Calculations on LiCmSe2 in I41/amd, no. 141 with DFT-HSE06 yield a computed bandgap of 2.48 eV. With DFT-r2SCAN, we obtain for AlCu2S4Sr in I-42m, no. 121 an electric field gradient Vzz at S of -7.68 ×10²¹ V/m², a ηQ(S) of 0.67, a S quadrupolar coupling magnitude of 12.9 MHz and a highest nuclear quadrupole resonance frequency of sulfur of 6.91 MHz. Calculations on glassy cobalt-iron-yttrium (59 at.% Co, 28 at.% Fe and 13 at.% Y) with DFT-r2SCAN (remark: a learned potential made the glass; this method failed its lab check) yield a phononic thermal conductivity kph at 300 K of 0.78 W/(m K). With DFT-HSE06, we obtain for the O vacancy in cubic double perovskite barium magnesium tungstate (remark: further charges may be stable) a (2+/+) thermodynamic transition level above the valence band edge of 3.24 eV, a (2+/+) thermodynamic transition level below the conduction band edge of 1.08 eV and a (+/0) thermodynamic transition level above the valence band edge of 3.98 eV. With DFT-r2SCAN, we obtain for MnS2Sr in Cmcm, no. 63 an electron DOS mass mde of 0.97 m_0, a conduction-band effective DOS at 300 K of 2.4e+19 cm^-3, an energy difference from the first conduction band to the next with the same spin of 0.37 eV, a mh of 1.8 m_0, a valence band DOS mass of 2.8 m_0 and an effective density of states for holes at T = 300 K of 1.2e+20 cm^-3. With DFT (LDA), we obtain for a neutral Se-on-Sn antisite (site 4 of 4) in Sn4S6SeTe in P3m1 (36-atom cell) a DOS within ~0.4 eV of EF of 0.184 states/eV per atom. Calculations on CaCu2Si in R-3m with PET-MAD-S 1.6 (machine-learned potential) yield an average volume per atom of 17.9 Å³ per atom. With DFT-r2SCAN, we obtain for the (02-21) surface of Fe3Al13 in R3c (ending in FeAl2 over Al and Fe) a work function of 4.26 eV. With GW (G0W0@r2SCAN), we obtain for BaZnBe2(BO3)2F2 in P-3 a computed min. direct gap of 8.89 eV, a quasiparticle residue at the top of the valence band of 0.81, a Z_CBM of 0.86, a computed E_gap with SO coupling of 8.58 eV and a computed direct band gap with SOC of 8.89 eV. With DFT-r2SCAN, we obtain for Sr2AlInBi4 in Pmma (2 + 2 superlattice) an average bond length from Al to its 12 closest atoms of 3.456 Å. With DFT-r2SCAN, we obtain for AgBaZn in P-6m2, no. 187 an unscreened Drude plasma energy of 4.77 eV, a minimum unscreened ħω_p over polarizations of 3.95 eV, a lowest plasmon energy ħω_pl of 7.44 eV, a −Re(ε)/Im(ε) at a wavelength of 633 nm of 1.2, a solar absorptance of an opaque sample of 31 % and a visible transmittance T_vis at a film thickness of 10 nm of 43 %. Calculations on Ni3Sn-type InSc3 with HSEsol yield a formation energy of -0.37 eV per atom.